First-principles data

crystal & space group & functional & average κ$_L$ (PBEsol, 300 K) [W m-1 K-1] \\
\hline
hexagonal InGaO3 & P63/mmc & Boltzmann equation in PBEsol & 21.39 \\